Computed values

We ran r²SCAN with HSE06 band edges on a Cr atom occupying a Bi lattice site in Sr4Bi2O9 (P21/c) (site 4e at 0.33 0.51 0.84) (remark: further charges may be stable) and found that its zero-phonon transition energy for hole capture by the q = 0 defect is 1.49 eV, its Franck–Condon relaxation energy on hole trapping by the 0 charge state is 0.58 eV, its ⟨ħω⟩ (h⁺ capture, initial q = 0) is 69 meV, its lower-bound Huang-Rhys factor for capture of a hole by the defect with charge 0 is 8.5, its classical hole capture barrier from the configuration coordinate diagram (initial charge 0) is 0.36 eV and its emission peak energy for radiative hole capture in charge state 0 is 0.91 eV.
We ran HSE06 on SrMgCu2 (R-3m) and found that its Debye temperature (elastic) is 231.2 K.
When a-SnWGaOx (Sn:W:Ga = 69:17:14) is calculated with r²SCAN (remark: a learned potential made the glass), the ε(0) is 15.940.
When NbSn2Se3S3 (R3) is calculated with PET-OMat-S (machine-learned potential) (remark: doubtful: it includes the strain energy of another functional's geometry), the formation enthalpy is -0.5 eV/atom.
We ran r²SCAN on In5S8 (F-43m) and found that its density is 4.44 g/cm^3.
When p-type transport in Al3O3N (Pnma) is calculated with HSE06 + spin-orbit coupling, the maximum power factor divided by relaxation time at room temperature is 12 ×10¹⁰ W/(m K² s), the maximum power factor divided by relaxation time at 600 K is 31 ×10¹⁰ W/(m K² s) and the maximum power factor divided by relaxation time at 900 K is 46 ×10¹⁰ W/(m K² s).
We ran r²SCAN+rVV10 on a-SiLaOx (Si:La = 75:25) (remark: a learned potential made the glass) and found that its average Born effective charge of La is 3.87 e, its average Born effective charge of O is -1.82 e and its average Born effective charge of Si is 3.27 e.
When ordered AlAs0.5P0.5 (P-3m1) (2 + 2 superlattice) is calculated with LAK, the near-Fermi-level density of states (DOS, window half-width ≈ 0.4 eV) is 0.175 states/eV per atom.
We ran r²SCAN on Rb2TlScF6 (R-3) and found that its zz component of the Sc electric-field-gradient tensor in its principal axis system is 0.037 ×10²¹ V/m², its Sc quadrupolar asymmetry parameter η_Q is 0.00, its magnitude of the Sc quadrupole coupling constant is 0.199 MHz, its max. NQR freq. (Sc) is 0.043 MHz, its zz component of the F electric-field-gradient tensor in its principal axis system is 2.42 ×10²¹ V/m² and its F quadrupolar asymmetry parameter η_Q is 0.20.
We ran r²SCAN on BaPtV2O8 (P-3) (at 600 K) and found that its lattice component of thermal conductivity (κ_l) is 1.4 W/(m K), its κ_lat without phonon-isotope scattering is 1.4 W/(m K), its κ_L at 100 nm grain size is 1.3 W/(m K), its thermal diffusivity of the lattice is 0.55 mm²/s, its volumetric heat capacity at constant volume is 2.60 MJ/(m³ K) and its heat-capacity-weighted anharmonic linewidth-to-frequency ratio in percent is 5.8.
When MgInGaSe4 (I-4) (at 600 K) is calculated with r²SCAN+rVV10, the lattice component of thermal conductivity (κ_l) is 2.4 W/(m K), the κ_lat without phonon-isotope scattering is 2.4 W/(m K), the κ_L at 100 nm grain size is 1.6 W/(m K), the thermal diffusivity of the lattice is 1.6 mm²/s, the volumetric heat capacity at constant volume is 1.51 MJ/(m³ K) and the heat-capacity-weighted anharmonic linewidth-to-frequency ratio in percent is 2.5.
When the (001) face of Sr2Au3GaAl4 (P-4m2) (top layer half a layer of Sr, then Au) is calculated with r²SCAN, the vacuum work function is 2.4 eV.